Calculated properties

At the MACE-MPA-0+D3(BJ) (machine-learned potential) level, Mg3Zn2O5 (R-3m) shows a unit cell volume (hexagonal axes) of 288.0 Å³ and a number of formula units Z of 3.

At the DFT (PBE) level, GeSi3O8 (Pmmm) shows a volume of the unit cell of 102.9 Å³ and a number of atoms in the cell of 12.

According to DFT (r2SCAN), Tm(SeO3)Cl (Pnma) has a cell volume (Z = 4) of 428.4 Å³ and a volume per atom of 17.85 Å³.

According to SevenNet-0 (machine-learned potential), Mg3O2Se (P-3m1) has a unit cell volume of 78.18 Å³ and a number of atoms in the cell of 6.

At the r2SCAN+U level, RbU3O9 (Cmmm) shows a volume of the unit cell (Z = 2) of 468.3 Å³.

According to r2SCANh, Li3BN2 (C2/m) has a unit cell volume (Z = 2) of 109.8 Å³ and a volume per atom of 9.150 Å³.

According to rVV10, Cr2Se2ClI (Pmm2) has a cell volume V (6 atoms) of 148.5 Å³.

According to DFT (PBE), BiCrTeO6 (P-31c) has a unit cell volume (Z = 2) of 238.3 Å³.

At the rev-vdW-DF2 level, PS2 (P4_2nm) shows a cell volume V of 680.3 Å³ and a number of atoms in the cell of 24.

According to MACE-MPA-0 (machine-learned potential), CaPbPt6O8 (Pm-3) has a volume of the unit cell (16 atoms) of 203.3 Å³.

At the DFT (r2SCAN) level, CaSiSe3 (P-1) shows a cell volume (Z = 2) of 299.4 Å³.

According to r2SCAN+rVV10, Sr2SF2 (P-3m1) has a cell volume V of 204.0 Å³ and a number of formula units Z of 2.